Calculated properties

## RbCd4AsP2 (R-3m, No. 166)
r2SCAN+rVV10 results
energy above hull: 0.0 meV/atom
cohesive energy: 2.34 eV/atom
density: 5.47 g/cm³

## C8H9BrOS (P-1, No. 2)
r2SCAN+rVV10 results
energy above hull: 235 meV/atom
cohesive energy: 4.57 eV/atom
density: 1.92 g/cm³

## strontium stannate (P4/mbm, No. 127)
r2SCAN meta-GGA results
energy above hull: 13 meV/atom
cohesive energy: 5.18 eV/atom
density: 6.36 g/cm³
formation energy with spin-orbit coupling: -2.464 eV/atom
observed: SrSnO3 (perovskite, Pnma): density 6.434 g/cm³ (from unit-cell volume)

## Sr3ZnON2 (P4/mmm)
r2SCAN meta-GGA results
energy above hull: 10 meV/atom
cohesive energy: 4.11 eV/atom
density: 4.80 g/cm³

## Na7O2I3 (Cmmm, No. 65)
r2SCAN+rVV10 results
energy above hull: 24 meV/atom
cohesive energy: 2.93 eV/atom
density: 3.41 g/cm³
formation energy with spin-orbit coupling: -1.425 eV/atom

## thallium cobalt ruthenium fluoride (Tl2Co3RuF12) (C2/m, No. 12)
r2SCAN+U results
energy above hull: 51 meV/atom
density: 5.18 g/cm³
formation energy with spin-orbit coupling: -2.150 eV/atom

## K2Mn2(P2O7)F2 (Pbcn, No. 60)
r2SCAN+U results
energy above hull: 0.0 meV/atom
density: 3.20 g/cm³

## La2GeMoO8 (I-4)
r2SCAN meta-GGA results
energy above hull: 0.0 meV/atom
cohesive energy: 6.21 eV/atom
density: 5.82 g/cm³